Computed values

With r2SCAN meta-GGA, we obtain for hexagonal LiB (P6_3/mmc, hexagonal) a shear modulus of 34.9 GPa, a Young's modulus E of 90.1 GPa, a Poisson ratio of 0.29, a mass per unit volume of 1.36 g/cm³, a bulk modulus B of 58.7 GPa and a universal elastic anisotropy (AU) of 36. Measurements on LiB (P63/mmc) find a bulk modulus of 48 GPa. Calculations on Y5Ag4Ga (P4/mmm) with r2SCAN meta-GGA yield a shear modulus of 31.8 GPa, a Young's modulus E of 83.1 GPa, a Poisson ratio of 0.31, a mass per unit volume of 6.65 g/cm³, a bulk modulus B of 72.0 GPa and a universal elastic anisotropy (AU) of 0.19. Calculations on cubic Zr2Bi2O7 (Fd-3m, cubic) with r2SCAN meta-GGA yield a shear modulus of 77 GPa and a Young's modulus E of 199 GPa. With r2SCAN+rVV10, we obtain for hexagonal SrSb (P-62m, hexagonal) a shear modulus of 21.0 GPa, a Young's modulus E of 52.8 GPa, a Poisson ratio of 0.26, a mass per unit volume of 4.69 g/cm³, a bulk modulus B of 35.9 GPa and a universal elastic anisotropy (AU) of 0.12.